crystal; space group; method; result
LaPd2Si; Pnma, No. 62; r2SCAN meta-GGA; "unit cell volume 307.2 Å³; number of formula units Z 4"
tetragonal zircon BiVO4; I41/amd; r²SCAN+D3(BJ)-ATM; "cell volume 341.2 Å³; number of atoms in the cell 24"
AgScSeS; P3m1, No. 156; r2SCAN meta-GGA; "unit cell volume 89.68 Å³; number of formula units Z 1; volume per atom 22.42 Å³"
WTeO6; P21; DFT (PBEsol); cell volume (Z = 2) 210.4 Å³
BiRuO3; R3c, No. 161; PET-OMat-S (machine-learned potential); "cell volume V (hexagonal axes) 370.9 Å³; number of atoms in the cell 30"
NbRu2Zn; Fm-3m, No. 225; r²SCAN-L; "unit cell volume (16 atoms) 235.7 Å³; volume per atom 14.73 Å³"
Pb4SSe3; P21/m, No. 11; PET-OMAD-S (machine-learned potential); "volume of the conventional unit cell 444.1 Å³; number of formula units Z 2"
In2AlAs3; Cc, No. 9; r²SCAN+rVV10; "cell volume (24 atoms) 626.9 Å³; volume per atom 26.12 Å³"
Sr2HfTiO6; I4/m, No. 87; DFT (PBEsol); "volume of the conventional unit cell 253.9 Å³; number of atoms in the cell 20"
Fr2HfF6; P-3m1, No. 164; DFT (PBEsol); "unit cell volume 180.9 Å³; number of atoms in the cell 9"
Nb2WMo; Fm-3m; DFT (PBEsol); unit cell volume (16 atoms) 261.7 Å³
Ga3NAs2; P3m1; DFT (PBEsol); "unit cell volume 112.6 Å³; number of atoms in the cell 6; volume per atom 18.76 Å³"
Ga4AlP5; Cm, No. 8; GFN1-xTB (tight binding); "conventional cell volume 445.1 Å³; number of formula units Z 2"
MnGaGe; P4/nmm, No. 129; PET-OMat-S (machine-learned potential); cell volume (Z = 2) 90.92 Å³
Ba2Sr2HfZr3O12; P4mm, No. 99; DFT (PBEsol); "unit cell volume 286.1 Å³; number of formula units Z 1"
Ti5Ge3; P63/mcm, No. 193; PET-OMATPES (a learned potential that was trained on r²SCAN), at its own relaxed structure and not DFT's; "unit-cell volume (16 atoms) 257.0 Å³; volume per atom 16.06 Å³"
Ni3Pd3C2; C2, No. 5; DFT (PBEsol); "unit cell volume 178.9 Å³; number of atoms in the cell 16"
Mg2Ti2Pd; I4/mmm; OFR2; "cell volume V 177.2 Å³; number of atoms in the cell 10"
Hf2Zr2Se7Te; Cm, No. 8; r²SCAN+D3(BJ); "unit cell volume 627.8 Å³; number of formula units Z 2; volume per atom 26.16 Å³"
Fe2CoPt; I-4m2, No. 119; DFT (PBEsol); unit-cell volume (8 atoms) 97.41 Å³
ZnGeAs2; P-4m2, No. 115; DFT-LDA; "volume of the unit cell (Z = 1) 87.29 Å³; volume per atom 21.82 Å³"
HfTi4S10; P-3m1; rev-vdW-DF2; "conventional cell volume (15 atoms) 292.5 Å³; volume per atom 19.50 Å³"
MoWAl10; P312, No. 149; EAM (force field); "unit-cell volume (12 atoms) 203.8 Å³; volume per atom 16.98 Å³"
MgAg2Cd; Fm-3m; DFT (PBE); "unit-cell volume 302.6 Å³; number of formula units Z 4"
Ge2SiN4; I-42d, No. 122; DFT (PBEsol); "conventional cell volume (28 atoms) 299.6 Å³; volume per atom 10.70 Å³"
RbTlIrCl6; P312, No. 149; r²SCAN+rVV10; "volume of the conventional unit cell 279.1 Å³; number of atoms in the cell 9"
Ti3GeS4O; P-6m2; CHGNet 0.3.0 (machine-learned potential); "unit cell volume 157.1 Å³; number of atoms in the cell 9"
TiRu7; Fm-3m, No. 225; r2SCAN meta-GGA; "unit cell volume (Z = 4) 441.6 Å³; volume per atom 13.80 Å³"
Ru2Nb3O10; Pna21, No. 33; r2SCAN meta-GGA; volume of the conventional unit cell (60 atoms) 676.8 Å³
Sc3HfZr2FeTe2; Pm; MACE-MPA-0 (machine-learned potential); volume of the conventional unit cell (Z = 1) 193.5 Å³
Zn5TeSe4; I-4m2, No. 119; r2SCAN meta-GGA; "unit cell volume 476.8 Å³; number of formula units Z 2"
NaCl-type SnSe; -; r²SCAN+rVV10; conventional cell volume (Z = 4) 214.1 Å³